First-principles data

compound; symmetry; method; result
Mo2S3Se; P21/m; MACE-MPA-0+D3(BJ) (machine-learned potential); unit cell volume (12 atoms) 220.2 Å³
Fe1 Mn3 Zr2; C2, #5; r2SCAN meta-GGA; "volume of the conventional unit cell 190.7 Å³; number of atoms in the cell 12"
Cs1 Mg2 P2 Rb1; P4mm, #99; PET-OMAD-S (machine-learned potential); "conventional cell volume 163.0 Å³; number of atoms in the cell 6"
Ca1 Se2 Y1; P4/mmm, #123; MACE-MPA-0 (machine-learned potential); volume of the conventional unit cell (4 atoms) 99.68 Å³